Simulation summary

CaF2(111) (Fm-3m) with a Zr2InN(0001) (P63/mmc) overlayer was studied in r2SCAN+rVV10 (remark: this method failed a lab check: work of separation), where its W_sep equals 0.602 J m-2.
TaIrTe4(001) (Pmn21) with a VP(10-10) (P63/mmc) overlayer was studied in r2SCAN+rVV10, where its W_sep equals 0.570 J m-2, its smallest cross-interface atomic separation equals 2.72 Å and its work function of VP minus that of TaIrTe4 equals 0.284 eV.
Within r2SCAN+rVV10, BiVO4(010) (C2/c) with a HfZrO4(001) (P-1) [baddeleyite (001)] overlayer is found to have a W_sep of 2.28 J m-2, a smallest cross-interface atomic separation of 2.20 Å and an interface dipole barrier of -0.0998 eV.
ZrO2(001) (P42/nmc) with a Ba3In2O6(001) (I4/mmm) overlayer was studied in r2SCAN+rVV10, where its W_sep equals 1.19 J m-2, its smallest cross-interface atomic separation equals 1.89 Å and its interface dipole barrier equals -2.61 eV.
Within r2SCAN+rVV10, La2O3(0001) (P-3m1) with a Cu2ZnGeSe4(101) (I-42m) overlayer is found to have a W_sep of 1.04 J m-2, a smallest cross-interface atomic separation of 1.77 Å and an interface dipole barrier of 1.48 eV.
Within r2SCAN+rVV10, AlGaAs2(112) (P-4m2) [zincblende (110)] with a MoSe2(0001) (P63/mmc) overlayer is found to have a W_sep of 0.260 J m-2, a smallest cross-interface atomic separation of 3.52 Å and an interface dipole barrier of 0.0159 eV.
Ge(111) (Fd-3m) with a Ti(0001) (P63/mmc) overlayer, fit 2 was studied in r2SCAN+rVV10 (remark: this method failed a lab check: work of separation), where its W_sep equals 3.17 J m-2.
KHoS2(10-14) (R-3m) with a GeTe(100) (Fm-3m) overlayer was studied in r2SCAN+rVV10, where its W_sep equals 0.63 J m-2, its smallest cross-interface atomic separation equals 2.52 Å and its interface dipole barrier equals 1.12 eV.
ScAuSn(110) (F-43m) with a NaI(100) (Fm-3m) overlayer, fit 3 was studied in r2SCAN+rVV10, where its W_sep equals 0.448 J m-2, its smallest cross-interface atomic separation equals 2.97 Å and its interface dipole barrier equals -0.804 eV.
F-43m InAs(110) on R-3m NaScO2(10-14) was studied in r2SCAN+rVV10, where its W_sep equals 0.403 J m-2, its smallest cross-interface atomic separation equals 2.18 Å and its interface dipole barrier equals 1.26 eV.
Within r2SCAN+rVV10, Al4C3(0001) (R-3m) with a MgPSe3(0001) (R-3) overlayer is found to have a W_sep of 0.347 J m-2, a smallest cross-interface atomic separation of 3.19 Å and an interface dipole barrier of 0.0973 eV.
SnO2(100) (P42/mnm) with a BeO(11-20) (P63mc) overlayer, fit 2 was studied in r2SCAN+rVV10, where its W_sep equals 1.56 J m-2, its smallest cross-interface atomic separation equals 1.55 Å and its interface dipole barrier equals -0.892 eV.
La2SiO5(100) (P21/c) with a WN(0001) (P-6m2) overlayer was studied in r2SCAN+rVV10 (remark: this method failed a lab check: work of separation), where its W_sep equals 1.75 J m-2.
BaTiO3(110) (P4mm) with an AgInS2(110) (I-42d) overlayer was studied in r2SCAN+rVV10, where its W_sep equals 1.21 J m-2, its smallest cross-interface atomic separation equals 2.20 Å and its interface dipole barrier equals 1.25 eV.
a film of Sr(111) on Ta3N5(110) was studied in r2SCAN+rVV10 (remark: this method failed its lab check), where its W_sep equals 1.61 J m-2, its work of adhesion (lesser of the work of separation and twice the metal surface energy) equals 0.86 J m-2 and its Young's contact angle equals 0 degrees.
Within r2SCAN+rVV10, W(110) (Im-3m) with a Pd3B(001) (Pnma) overlayer is found to have a W_sep of 4.40 J m-2, a smallest cross-interface atomic separation of 2.16 Å and a work function of Pd3B minus that of W of -0.00415 eV.
Within r2SCAN+rVV10, InSe(0001) (P-6m2) with a V2O5(001) (P21/m) overlayer is found to have a W_sep of 0.229 J m-2 and a smallest cross-interface atomic separation of 3.02 Å.
LaGaO3(100) (Pnma) with a CoF2(100) (P42/mnm) overlayer was studied in r2SCAN+rVV10, where its W_sep equals 1.90 J m-2, its smallest cross-interface atomic separation equals 1.90 Å and its interface dipole barrier equals 1.07 eV.
Within r2SCAN+rVV10, BaSiO3(001) (P212121) with a MgF2(101) (P42/mnm) overlayer is found to have a W_sep of 0.989 J m-2, a smallest cross-interface atomic separation of 2.06 Å and an interface dipole barrier of 2.14 eV.
SrSiO3(11-1) (C2/c) with a NaLuS2(10-11) (R-3m) overlayer was studied in r2SCAN+rVV10, where its W_sep equals 0.71 J m-2, its smallest cross-interface atomic separation equals 2.11 Å and its interface dipole barrier equals 0.13 eV.
I4/mmm Ca4As2O(001) on F-43m GaP(110) was studied in r2SCAN+rVV10, where its W_sep equals 0.660 J m-2, its smallest cross-interface atomic separation equals 2.31 Å and its interface dipole barrier equals -1.58 eV.
Within r2SCAN+rVV10, Ba2ZnAs2(010) (Ibam) with a Xe(100) (Fm-3m) overlayer is found to have a W_sep of 0.159 J m-2, a smallest cross-interface atomic separation of 3.82 Å and an interface dipole barrier of -0.300 eV.
Nb(110) (Im-3m) with an YP(100) (Fm-3m) overlayer was studied in r2SCAN+rVV10, where its W_sep equals 2.57 J m-2, its smallest cross-interface atomic separation equals 2.54 Å and its work function of YP minus that of Nb equals -0.68 eV.
Within r2SCAN+rVV10, Al(100) (Fm-3m) with an Yb(100) (Fm-3m) overlayer is found to have a W_sep of 1.88 J m-2, a smallest cross-interface atomic separation of 2.90 Å and a work function of Yb minus that of Al of -1.68 eV.
InSbS3(001) (Pnma) with a ScSi(010) (Cmcm) overlayer was studied in r2SCAN+rVV10 (remark: this method failed a lab check: work of separation), where its W_sep equals 1.24 J m-2.
Within r2SCAN+rVV10, Os(0001) on Si3N4(10−10) (β-silicon nitride structure) (remark: this method failed its lab check) is found to have a W_sep of 2.49 J m-2, a work of adhesion (lesser of the work of separation and twice the metal surface energy) of 2.49 J m-2 and a Young's contact angle of 108 degrees.
Within r2SCAN+rVV10, Sr(10-11) (P63/mmc) with a Ru(10-10) (P63/mmc) overlayer is found to have a W_sep of 2.59 J m-2, a smallest cross-interface atomic separation of 3.03 Å and a work function of Ru minus that of Sr of 2.29 eV.
GaSb(110) (F-43m) with a SrN6(113) (Fddd) overlayer was studied in r2SCAN+rVV10, where its W_sep equals 0.370 J m-2, its smallest cross-interface atomic separation equals 2.16 Å and its interface dipole barrier equals -0.749 eV.
NbNi2Te2 in bilayer form was studied in r2SCAN+rVV10 (remark: this method failed a lab check: work of separation), where its work of separation W_sep equals 0.375 J m-2.
Cr2AlC(0001) (P63/mmc) with an YSe(100) (Fm-3m) overlayer was studied in r2SCAN+rVV10, where its W_sep equals 2.35 J m-2, its smallest cross-interface atomic separation equals 2.49 Å and its work function of YSe minus that of Cr2AlC equals -2.02 eV.
LaCuOS(001) (P4/nmm) with a Mo(110) (Im-3m) overlayer was studied in r2SCAN+rVV10 (remark: this method failed a lab check: work of separation), where its W_sep equals 2.54 J m-2.
Within r2SCAN+rVV10, a film of Hf(0001) on Zr-terminated ZrB2(0001) is found to have a W_sep of 3.98 J m-2, a work of adhesion (lesser of the work of separation and twice the metal surface energy) of 3.98 J m-2, a Young's contact angle of 33 degrees and an equilibrium interfacial distance d0 of 2.78 Å.